formula & space group & method & imaginary part of the interband dielectric function at 3 eV & imaginary part of the interband dielectric function at 5 eV \\
\hline
tetragonal Cu$_2$RhZr & I4/mmm & r2SCAN & 32 & 9.5 \\